Task: estimate the LDA result for Ba2SrO3 (P-3m1, no. 164).
Answer: conduction-band effective mass 0.49 mₑ

Q: What does r2SCAN give for calcium thiogallate (CaGa2S4) (I422, no. 97) (remark: doubtful)?
A: The conduction-band effective mass is 0.43 mₑ.

Q: What does HSE06 give for Ga4AlAsN6 (R3)?
A: The conduction-band effective mass is 0.30 mₑ.

Task: estimate the PBEsol result for digallium triselenide (Ga2Se3) (P61, no. 169) (+1% biaxial strain in the (10-10) plane).
Answer: conduction-band effective mass 0.13 mₑ

Task: estimate the r2SCAN+rVV10 result for KNa2TlCl6 (R3, no. 146).
Answer: conduction-band effective mass 1.60 mₑ

Q: What does r2SCAN+rVV10 give for Cs2NaLuBi2 (Ibam, no. 72)?
A: The conduction-band effective mass is 0.24 mₑ.

Task: estimate the SG4 result for Mg2HgZn5Te8 (P3m1, no. 156).
Answer: conduction-band effective mass 0.08 mₑ

Task: estimate the r2SCAN result for Ca2Zr3O8 (C2/m, no. 12).
Answer: conduction-band effective mass 1.20 mₑ

Q: What does r2SCAN give for ScGa2AlS6 (C2/c, no. 15)?
A: The conduction-band effective mass is 1.20 mₑ.

Q: What does r2SCAN+rVV10 give for AgAsSe3F6 (C2/m, no. 12)?
A: The conduction-band effective mass is 1.60 mₑ.

Task: estimate the MS2 result for CsRbTe3 (Cmc21, no. 36).
Answer: conduction-band effective mass 0.40 mₑ

Q: What does r2SCAN give for indium monosulfide (InS) (I4/mmm, no. 139)?
A: The conduction-band effective mass is 0.34 mₑ.
Measurements on InS (orthorhombic, Pnnm) find an electron mass of 0.4 m_e.

Task: estimate the r2SCAN+D3(BJ) result for Sn4GeS4Se6 (P3m1, no. 156) (remark: doubtful: the gap is so narrow that the bands may be inverted).
Answer: conduction-band effective mass 0.53 mₑ

Q: What does r2SCAN+rVV10 give for Cs2(OH)At (P21/m, no. 11)?
A: The conduction-band effective mass is 0.34 mₑ.

Q: What does r2SCAN give for CsNa2TcO4 (I-42m)?
A: The conduction-band effective mass is 2.80 mₑ.

Q: What does r2SCAN+rVV10 give for K2AgYBr6 (P21/c, no. 14)?
A: The conduction-band effective mass is 0.85 mₑ.